DFT results

| Crystal | Space group | Functional | Result |
|---|---|---|---|
| trigonal Ba2SrAl2MoO9 | P-3m1, #164 | PBEsol | unit cell volume 177.8 Å³; number of atoms in the cell 15 |
| La3Al2O7 | I4/mmm | r2SCAN+rVV10 | cell volume V 285.1 Å³; number of formula units Z 2 |
| orthorhombic Ca3Au | Pnma, #62 | PBE | volume of the conventional unit cell (16 atoms) 529.0 Å³; volume per atom 33.06 Å³ |
| tetragonal NbRh3Ge2 | P4/mmm, #123 | HSE06 | unit cell volume (Z = 1) 85.98 Å³; volume per atom 14.33 Å³ |
| orthorhombic GdMgAlO4 | Pmc2_1, #26 | r2SCAN | unit-cell volume (Z = 4) 289.2 Å³ |
| Mg2(OH)3Cl | Pnma | r2SCAN | unit cell volume 393.5 Å³; number of atoms in the cell 36; volume per atom 10.93 Å³ |
| BaAgGe5 | I-4m2 | r2SCAN | conventional cell volume 357.0 Å³; number of formula units Z 2; volume per atom 25.50 Å³ |
| tetragonal LiPt4PdSb | P4/mmm, #123 | PET-MAD-S 1.6 (machine-learned potential) | unit cell volume (Z = 1) 115.3 Å³ |